formula	space group	system	functional	remark	result
α-iron tetraphosphide	-	silicon on the phosphorus site, 4e site (0.49, 0.22, 0.97)	r2SCAN with HSE06 band edges	-	emission width at 300 K (electron capture at charge 0) 0.37 eV
NaH2AsO4·H2O	P21/m	(10-1) surface, ending in O over H and H, from the bulk band edges	HSE06	-	surface ionization energy 9.01 eV
ScPt$_2$Al$_4$	Pnma	-	r²SCAN	-	energy of formation -0.99 eV per atom
AgCuCdSiSe$_4$	I$\bar{4}$	hole-type charge carriers	r2SCAN with spin–orbit coupling	The undoped crystal's own electrons and holes change the coefficient by 10 μV/K or more up to 10¹⁸ per cm³ at 600 K and up to 10¹⁹ at 900 K, and the second set's often at heavier doping and lower temperature too. Those values, of which some even have their sign reversed, hang on the gap, and on giving electrons and holes the same relaxation time. r2SCAN usually makes a gap too narrow. HSE06 gives these bands a gap of 1.32 eV	Seebeck coefficient at 300 K (doping 1e+18 per cm³) 538 μV/K; Seebeck coefficient at 300 K (doping 1e+19 per cm³) 348 μV/K; Seebeck coefficient at 300 K (doping 1e+20 per cm³) 186 μV/K; Seebeck coefficient at 300 K (doping 1e+21 per cm³) 96 μV/K
C22H18CdN8O8	P-1	-	r2SCAN+rVV10	-	field gradient Vzz (Cd) 9.54 ×10²¹ V/m²; field gradient's asymmetry (Cd) 0.24
BaMnCl$_6$	C2/c	-	r2SCAN+U+rVV10	-	energy above hull 0.0 meV/atom; density 3.19 g/cm³
Pt$_9$InSn$_2$	P4/mmm	-	r²SCAN	metallic, and in good metals electrons carry most of the heat	bulk over shear modulus 3.09; longitudinal sound speed 4.20 km/s; transverse sound speed 2.00 km/s; mean sound speed 2.25 km/s; Debye temperature 264 K; minimum lattice thermal conductivity 0.71 W/(m K)
Sr2In2O5	C2/m	Sr vacancy	r2SCAN with HSE06 band edges	further charges may be stable	emission width at 300 K (electron capture at charge -1) 0.58 eV
Ru$_2$Al$_3$	I4/mmm	arsenic on the aluminum site (next to 9 Al and 5 Ru), 1 of 27 replaced	r2SCAN-L	doubtful: it includes the strain energy of another functional's geometry	substitution energy 0.76 eV
junction between Ge and Al$_{0.9375}$Ga$_{0.0625}$As (substrate: Ge(110))	-	-	HSE06 with spin–orbit coupling	this method failed a lab check: barrier for electrons	electron barrier from the first layer into the second 0.042 eV
Ti3Nb2Si4	P21/c	-	r²SCAN	-	interband ε2 (0.5 eV) 77; interband ε2 (0.75 eV) 52; interband ε2 (1 eV) 39; interband ε2 (1.25 eV) 33; interband ε2 (1.5 eV) 28; interband ε2 (2 eV) 19
Te$_2$SO$_7$	Pmn2$_1$	-	r2SCAN+rVV10	-	bulk over shear modulus 1.83; longitudinal sound speed 4.01 km/s; transverse sound speed 2.26 km/s; mean sound speed 2.51 km/s; Debye temperature 312 K; minimum lattice thermal conductivity 0.83 W/(m K)
CaMgSeS	R3m	-	HSE06	-	computed band gap 3.47 eV
YZrBi	I4/mmm	-	r2SCAN+rVV10	-	computed band gap 0.00 eV
Fe$_2$As$_2$O$_7$	C2/m	-	PBE+U	-	computed gap between filled and empty bands at the mesh's k-points, which can be wider than the band gap (0 if under 0.1 eV) 1.62 eV
Zr$_4$Zn$_3$	I4/mmm	-	r²SCAN	-	mean Bader basin volume (Zr) 19.7 Å³; mean Bader basin volume (Zn) 18.9 Å³
CaAgPdF$_6$	C2/c	-	r²SCAN	Some of its fitted couplings may be false, so none of these values can be relied on	Curie Weiss temperature 6.1 K
Pd$_{12}$CuSn$_3$	P4/mmm	-	r²SCAN	-	states at the Fermi level 0.75 per eV per atom
Zr$_3$FeAl$_3$Sn$_2$	P$\bar{6}$2m	-	r²SCAN	-	states at Fermi level with spin-orbit coupling 0.44 per eV per atom
amorphous Si2N2O	-	As on Si's site, mean over sites, Fermi level at the valence band's top, against black As and Si	r²SCAN	the same calculation in HSE06 failed its lab check in oxides; a learned potential made the glass	formation energy (charge +1) 4.30 eV; formation energy (charge 0) 5.12 eV; formation energy (charge -1) 5.97 eV
SrScPt	P4/nmm	-	r²SCAN	-	unscreened plasma energy of free electrons 2.88 eV; least unscreened plasma energy over polarisations 1.71 eV; lowest plasmon 10.23 eV; plasmonic quality −ε1/ε2 at 633 nm 0.41; sunlight absorbed by an opaque piece 49 %; daylight through a 10 nm film 44 %
CrU$_2$Se$_6$	P2$_1$/c	-	r²SCAN	-	site moments (Cr) 2.76 μB; site moments (U) 1.85 μB
tetragonal Sr₂NiPtN	P4/mmm	-	r²SCAN	-	permittivity at 633 nm (ε1) 6.3; permittivity at 633 nm (ε2) 11
CaNiRhO$_4$	C2/c	-	r2SCAN+U	-	net moment 0.14 μB per atom
CaZnO$_2$	Pna2$_1$	nitrogen on the oxygen site, Wyck. 4a, frac. coords. 0.1 0.14 0.45	r2SCAN with HSE06 band edges	-	zero phonon line (hole capture at charge -1) 2.20 eV; relaxation energy (hole capture at charge -1) 0.80 eV; mean phonon energy (hole capture at charge -1) 47 meV; lower bound on the Huang Rhys factor (hole capture at charge -1) 16.9; classical barrier to nonradiative capture (hole capture at charge -1) 0.62 eV; emission peak if radiative (hole capture at charge -1) 1.40 eV
Cs2Hg2Br2I3Cl	Pm	-	HSE12	-	computed band gap 3.49 eV
CuCNSe	R3m	-	evGW0@r2SCAN	-	computed band gap 3.14 eV
iodine monofluoride	P2$_1$/c	-	rVV10	-	volume 25.1 Å³ per atom
Hg3Zn2STe4	R3m	-	Stillinger-Weber (force field)	-	shear modulus (Hill average) 15.23 GPa; Young's modulus (Hill average) 41.30 GPa; elastic constant C11 64.25 GPa; elastic constant C12 36.80 GPa; elastic constant C13 37.04 GPa; elastic constant C33 82.12 GPa
C$_5$H$_6$NO$_3$P	Pna2$_1$	-	r2SCAN+rVV10	-	distance to the next valence band 0.00 eV
Sr$_3$Mn$_2$NbO$_9$	P$\bar{3}$m1	-	r2SCAN+U	-	elastic constant (C11) 316 GPa; elastic constant (C12) 102 GPa; elastic constant (C13) 101 GPa; elastic constant (C33) 317 GPa; elastic constant (C44) 106 GPa; elastic constant (C14) 2.1 GPa
monoclinic Ga$_2$Se$_3$ (010) with a cubic LaPt$_2$ (110) overlayer	-	-	r2SCAN+rVV10	-	shortest distance across 2.43 Å; interface dipole -1.73 eV